Computed values

crystal & method & remark & result & experiment \\
\hline
amorphous SiO2 covered by Nb3Cr & r²SCAN with HSE06 band edges & a learned potential made the glass; doubtful & hole barrier 5.29 eV & - \\
amorphous HfO2 covered by largely disordered HfLu & r²SCAN with HSE06 band edges & a learned potential made the glass; doubtful & hole barrier 4.56 eV & - \\
amorphous Al2O3 covered by largely disordered TcY & r²SCAN with HSE06 band edges & a learned potential made the glass; doubtful & hole barrier 4.686 eV & - \\
amorphous Y0.6Mg0.4O1.3/4H-SiC & r²SCAN with hybrid band edges & a learned potential made the glass & hole barrier 2.368 eV & - \\
amorphous YN0.14O1.29/4H-SiC & r²SCAN with hybrid band edges & a learned potential made the glass & hole barrier 1.39 eV & - \\
amorphous LaScO3/4H-SiC & r²SCAN with hybrid band edges & a learned potential made the glass & hole barrier 2.288 eV & - \\
Zr on Ga2AsSb (110) & r²SCAN with HSE06 band edges & this method failed a lab check: a barrier's change between two contacts on one III–V crystal; this method failed a lab check: a barrier's change between two nitrides or other such compounds on Si or Ge & hole barrier 0.34 eV & - \\
amorphous Al2O3 covered by crystalline Hf3MoC4, with 2 interfacial O atoms per nm² & r²SCAN with HSE06 band edges & a learned potential made the glass; doubtful & hole barrier 2.953 eV & - \\
largely disordered MoPb on amorphous HfO2 with 4.5 O/nm² between them & r²SCAN with HSE06 band edges & a learned potential made the glass; doubtful & hole barrier 3.377 eV & - \\
amorphous SiO2 covered by Ir3Cd & r²SCAN with HSE06 band edges & a learned potential made the glass; doubtful & hole barrier 5.21 eV & - \\
amorphous Al0.8Ge0.2O1.6/GaN & r²SCAN with hybrid band edges & a learned potential made the glass & hole barrier 1.28 eV & - \\
amorphous Si3N2O3 on Si(001) & r²SCAN with dielectric-dependent hybrid r²SCAN band edges & this method missed its lab check & hole barrier 3.87 eV; photoemission threshold 3.80 eV & - \\
Pm-3m ScPd3(111) on R-3m Bi2Se3(0001) & r²SCAN+rVV10 with HSE06 band edges & this method failed a lab check: a barrier's change between two metals on one substrate & hole barrier 1.20 eV & - \\
amorphous HfO2 covered by AlV & r²SCAN with HSE06 band edges & a learned potential made the glass; doubtful & hole barrier 4.265 eV & - \\
amorphous Al2O3 covered by CoTl & r²SCAN with HSE06 band edges & a learned potential made the glass; doubtful & hole barrier 4.479 eV & - \\
cubic Ni3Ge (111) contact to cubic PbSe (111) & r²SCAN+rVV10 with HSE06 band edges & this method failed a lab check: a barrier's change between two metals on one substrate & hole barrier 0.23 eV & - \\
amorphous SiO2 covered by Ga3Ba & r²SCAN with HSE06 band edges & a learned potential made the glass; doubtful & hole barrier 6.433 eV & - \\
amorphous HfO2 covered by crystalline Mo3Tl, with 7 interfacial O atoms per nm² & r²SCAN with HSE06 band edges & a learned potential made the glass; doubtful & hole barrier 3.206 eV & - \\
amorphous HfO2 covered by PbSi3 & r²SCAN with HSE06 band edges & a learned potential made the glass; doubtful & hole barrier 3.896 eV & - \\
L21 Co2FeAl (110) contact to monoclinic Bi2In4S9 (001) & r²SCAN+rVV10 with HSE06 band edges & this method failed a lab check: a barrier's change between two metals on one substrate & hole barrier 1.82 eV & - \\
amorphous ZrO2 covered by Bi3Pt & r²SCAN with HSE06 band edges & a learned potential made the glass; doubtful & hole barrier 3.69 eV & - \\
amorphous HfO2 covered by crystalline Ta3Tc, with 2 interfacial O atoms per nm² & r²SCAN with HSE06 band edges & a learned potential made the glass; doubtful & hole barrier 3.994 eV & - \\
amorphous TiO2/GaN (0001) & r²SCAN with dielectric-dependent hybrid r²SCAN band edges & a learned potential made the glass; this method failed its lab check & hole barrier 0.93 eV; photoemission threshold 3.97 eV & the interface of GaN with TiO2: valence band offset 0.09 eV (GaN's edge is the higher, oxidised Ti film, XPS) \\
amorphous Tb2Ti2O7/GaN & r²SCAN with hybrid band edges & a learned potential made the glass; 4f levels left out & hole barrier 1.137 eV & - \\